Calculated properties

Within HSE06 hybrid DFT, RuAgLiCl6 (P-31c, trigonal) is found to have a calculated electronic band gap of 1.35 eV.
AlGaB2P4 (Pm, monoclinic) (under biaxial strain of -0.8% in the (100) plane) was studied in mBJ, where its calculated electronic band gap equals 1.12 eV.
Sn3SiS4Se4 (P2/m, monoclinic) ((100) in-plane biaxial strain of +1.5%, no out-of-plane cell relaxation) was studied in PBE0, where its calculated electronic band gap equals 2.08 eV.
Within HSE06 hybrid DFT, orthorhombic zinc silicon nitride (Pna21, orthorhombic) is found to have a calculated electronic band gap of 4.85 eV.
Within HSE06 hybrid DFT, InCa2SbAs (P21/m, monoclinic) is found to have a calculated electronic band gap of 0.00 eV.
TaPrNaKO5 (P4/nmm, tetragonal) was studied in HSE06 hybrid DFT (remark: 4f levels left out), where its calculated electronic band gap equals 4.91 eV.
zinc-blende iron mononitride was studied in DFT (PBEsol), where its calculated electronic band gap equals 0.00 eV.
Mo2UO8 (Pban, orthorhombic) was studied in HSE06 hybrid DFT, where its calculated electronic band gap equals 1.13 eV.
Within HSE06 hybrid DFT, PuZnPb2O8 (C2/m, monoclinic) is found to have a calculated electronic band gap of 2.26 eV.
Within HSE06 hybrid DFT, CoCdCl4 (C2/m, monoclinic) is found to have a calculated electronic band gap of 4.37 eV.
CaLuO(BO3) (Pnma) was studied in HSE06 hybrid DFT, where its calculated electronic band gap equals 6.09 eV.
Within HSE06 hybrid DFT, AgCrRb2H6 (P-3m1, trigonal) is found to have a calculated electronic band gap of 3.11 eV.
Within r2SCAN meta-GGA, BiIn3La12 (P4/mmm, tetragonal) is found to have a calculated electronic band gap of 0.00 eV.
Within DD-RSH-CAM, In2CdSiAs4 (I-42m, tetragonal) is found to have a calculated electronic band gap of 0.90 eV.
Within HSE06 hybrid DFT, CrTl2FCl3 (Immm, orthorhombic) is found to have a calculated electronic band gap of 1.53 eV.
Ni6MnHf (P4/mmm, tetragonal) was studied in r2SCAN meta-GGA, where its calculated electronic band gap equals 0.00 eV.
Within HISS, TaRh2 (Cmcm) (-3.6% biaxial strain in the (010) plane) is found to have a calculated electronic band gap of 0.00 eV.
SrZnGa (Imm2) was studied in r2SCAN meta-GGA, where its calculated electronic band gap equals 0.00 eV.
BiTh (Pm-3m, cubic) was studied in HSE06 hybrid DFT, where its calculated electronic band gap equals 0.00 eV.
kappa-Mo4Hf9Ge was studied in r2SCAN meta-GGA, where its calculated electronic band gap equals 0.00 eV.
Within r2SCAN meta-GGA, Al2CuIr2FeZr2 (P-4m2, tetragonal) is found to have a calculated electronic band gap of 0.00 eV.
RuFe3Si4 (Im-3m, cubic) was studied in DFT-LDA, where its calculated electronic band gap equals 0.00 eV.
Within TASK, ZnPbS2 (R-3m, rhombohedral) is found to have a calculated electronic band gap of 0.95 eV.
Sr3Ru4O12 (I4/mmm) was studied in r2SCAN meta-GGA, where its calculated electronic band gap equals 0.00 eV.